* Ce7Ni3 (space group P63mc): DFT (r2SCAN) avg. Bader vol. (Ce) 25.9 Å^3, avg. Bader vol. (Ni) 21.9 Å^3
* CeMn2I8 (space group C2/m): r2SCAN+U+rVV10 avg. Bader vol. (Ce) 20.4 Å^3, avg. Bader vol. (Mn) 16.1 Å^3, avg. Bader vol. (I) 52.6 Å^3
* Ca5CuAu2 (space group Pbam): DFT (r2SCAN) avg. Bader vol. (Ca) 16.7 Å^3, avg. Bader vol. (Cu) 45.3 Å^3, avg. Bader vol. (Au) 47.3 Å^3
* Cs2CrSe3 (space group Cmcm): r2SCAN+rVV10 avg. Bader vol. (Cs) 38.1 Å^3, avg. Bader vol. (Cr) 11.3 Å^3, avg. Bader vol. (Se) 37.0 Å^3